DFT results

Q: What does DFT-PBEsol give for Nb4Ta [I4/mmm, #139]?
A: The cell volume V is 175.5 Å³ and the number of atoms in the cell is 10.

Q: What does DFT-r2SCAN give for GaTi2GeC [P21/m, #11]?
A: The cell volume V is 146.4 Å³ and the number of atoms in the cell is 10.

Q: What does PET-OMAD-S (machine-learned potential) give for HfBaS3 [Cmcm, #63]?
A: The unit cell volume (Z = 4) is 509.9 Å³.

Task: estimate the GFN1-xTB (tight binding) result for Ga4As3P [P-43m, #215].
Answer: volume of the unit cell 189.1 Å³ and number of formula units Z 1

Task: estimate the DFT (LDA) result for PtTiSi [Pnma, #62].
Answer: unit cell volume (12 atoms) 171.8 Å³

Task: estimate the DFT-HSE06 result for chalcopyrite BeSiP2.
Answer: conventional cell volume (16 atoms) 265.3 Å³

Task: estimate the DFT-PBE result for AlGaNAs [Pmm2, #25].
Answer: conventional cell volume (Z = 1) 66.19 Å³

Q: What does r2SCAN+D3(BJ)-ATM give for Au4SnGe3As4 [P1]?
A: The cell volume is 266.8 Å³ and the number of atoms in the cell is 12.